DFT results

| crystal | space group | theory | result |
|---|---|---|---|
| rhombohedral GeHfMg2O6 | R3 | DFT-PBEsol | unit-cell volume (hexagonal axes, Z = 3) 315.4 Å³ |
| trigonal Bi2Mg2Te5 | P-3m1 | rVV10 | unit cell volume (9 atoms) 317.9 Å³; volume per atom 35.33 Å³ |